{"compound": "GaNbO4", "space_group": "P-421m", "method": "r2SCAN", "total magnetic moment per atom [μB/atom]": 0.0}